Simulation summary

r2SCAN gives Ag$_{2}$Al$_{5}$ (R$\bar{3}$m, no. 166) a volume per atom of 16.3 Å³/atom.
r2SCAN+rVV10 gives La$_{2}$YTe$_{4}$ (Imma, no. 74) a ρλ figure of merit along the worst transport axis of 40.9 ×10⁻¹⁶ Ω m².
PBEsol predicts that TaSi (Pnma, no. 62) (remark: without LO-TO splitting) has a highest phonon wavenumber at q = 0 (without LO–TO splitting) of 442 1/cm.
r2SCAN with HSE06 band edges predicts that $\mathrm{N_{O}}$ in Mo$_{2}$O$_{4}$(P$_{2}$O$_{7}$) (Pnma, no. 62) (Wyckoff 4c, x = 0.41, y = 0.25, z = 0.86, in the chemical potential limit that most favors the defect) has a formation energy with the Fermi level at midgap of 4.41 eV.
r2SCAN+SOC predicts that electrons in BiSe2 (C2/m) (remark: The undoped crystal's own electrons and holes change the coefficient by 10 μV/K or more up to 10¹⁸ per cm³ at 600 K and up to 10¹⁹ at 900 K, and the second set's often at heavier doping and lower temperature too. Those values hang on the gap, and on giving electrons and holes the same relaxation time. r2SCAN usually makes a gap too narrow. HSE06 gives these bands a gap of 0.70 eV) has a maximum power factor divided by relaxation time at 300 K with a Seebeck coefficient magnitude of at least 100 μV/K of 6.4 ×10¹⁰ W/(m K² s).
HSE06 gives the Ag$_{2}$HfTe$_{3}$(20$\bar{1}$) surface (C2/m, no. 12) (terminated by Te over Te and HfTe, from the bulk band edges) a surface EA of 4.20 eV.
r2SCAN+U gives Li$_{2}$NiCr(PO$_{4}$)$_{2}$ (P2$_{1}$/m, no. 11) a ΔE$_{hull}$ of 56 meV/atom and a mass per unit volume of 3.65 g/cm3.
r2SCAN predicts that In$_{2}$WO$_{6}$ (P2/c, no. 13) has a heat of formation of -2.04 eV atom⁻¹.
MACE-MPA-0 (machine-learned potential) gives the SrMgSn(100) surface (Pnma, no. 62) (12.1 Å thick) a specific surface energy of 0.79 J/m2.
r2SCAN gives CaAcAl$_{3}$O$_{7}$ (Cmm2, no. 35) a Ca-site V$_{zz}$ of -3.52 ×10²¹ V/m², a η$_{Q}$(Ca) of 0.29, a magnitude of e²qQ/h at the Ca site of 3.47 MHz, a highest zero-field quadrupole resonance frequency of the Ca nuclei of 0.738 MHz, an Ac-site V$_{zz}$ of -36.6 ×10²¹ V/m² and a η$_{Q}$(Ac) of 0.10.
r2SCAN gives wollastonite-type calcium metagermanate a Pugh's ratio B/G of 2.14, a v$_{l}$ of 6.22 km s⁻¹, a transverse speed of sound of 3.34 km s⁻¹, a Debye-averaged speed of sound of 3.73 km s⁻¹, a θ$_{D}$ of 455 K and a κ$_{ph}$,min of 1.2 W/(m·K). Experiment gives CaGeO3 (P-1) a longitudinal speed of sound of 6.01 km/s (wollastonite) and a transverse speed of sound of 3.31 km/s (wollastonite).
r2SCAN predicts that the AgCrHfS$_{4}$(101) surface (Imma, no. 74) (terminated by a half-occupied layer of Cr over Ag) has a magnetization integrated within the sphere around each topmost Cr atom of 2.78 μ_B.